At the HSE level, trigonal HfCr3Al2C2 (space group P3m1) shows a compression modulus of 192 GPa.

According to r²SCAN, Sr2Ag2RuO6 (space group C2/m) (remark: has imaginary modes; may be too low, without LO-TO splitting) has a maximum phonon wavenumber of 666 cm^-1.